Simulation summary

At the PBEsol+DMFT level, VNbBr<sub>6</sub> (#139) shows a largest paramagnetic-state d-shell local moment at long times of 2.889 μB and a largest instantaneous d-shell magnetic moment of 3.020 μB. At the r2SCAN level, Zr6IrGa2 (P-62m) shows a minimum Zr–Ir interatomic distance of 2.67 Å and a minimum Zr–Ga interatomic distance of 2.95 Å. According to r2SCAN, the (100) face of Ga<sub>2</sub>CuAsTe<sub>2</sub> (#119) (film 4.2 angstroms in thickness) has an E<sub>vac</sub> − E<sub>VBM</sub> of 4.2 eV. At the r2SCAN+U level, Mn<sub>3</sub>Zn<sub>2</sub>O<sub>8</sub> (#12) (temperature: 300 K) shows a κ<sub>L</sub> ∥ a (within one 100 nm grain) of 4.6 W/(m K), a single-grain lattice thermal conductivity κ<sub>l</sub> (b axis, 100 nm grain) of 7.6 W/(m K) and a κ<sub>L</sub> along c in a single 100 nm grain of 9.0 W/(m K). According to r2SCAN+U shifted to the HSE06 gap, VAgF<sub>5</sub> (#15) has a calculated blueshift of the absorption onset from the bandgap of 0.05 eV, a direct absorption onset at α = 10 μm⁻¹ of 2.77 eV, an optical absorption coefficient for vertical transitions at a wavelength of 589 nm of 0.00 per μm and an ideal solar cell efficiency η (thickness L = 0.5 μm, direct absorption) of 12.9 %. At the r2SCAN+rVV10 level, Pd(111) on MgWO4(010) (wolframite structure) shows an interfacial distance of 2.19 Å. At the r2SCAN level, Co2Pd2Pt (Immm) shows a shortest Co–Co distance of 2.61 Å, a minimum Co–Pt interatomic distance of 2.65 Å and a minimum Pd–Pt interatomic distance of 2.66 Å. According to r2SCAN, the (01-13) face of CuBiTe<sub>2</sub> (#156) has a surface formation energy of 0.2 J/m2. According to r2SCAN+U+rVV10, CoFr<sub>3</sub>O<sub>3</sub> (#11) has a formation enthalpy of -1.4 eV/atom. According to HSE06, Sr<sub>3</sub>As<sub>2</sub>O<sub>8</sub> (#166) has a calculated energy gap of 6.2 eV. According to r2SCAN, Sn<sub>2</sub>Ru<sub>4</sub>FeMn (#123) has a mean atomic volume of 15 A^3/atom. At the r2SCAN with HSE06 band edges level, the copper vacancy (V<sub>Cu</sub>) in InCuSeS (#9) (in the growth limit that most favours this defect) shows a defect formation energy at the valence band maximum (q = 0) of 0.71 eV and a defect formation energy at the valence band maximum (q = -1) of 0.76 eV.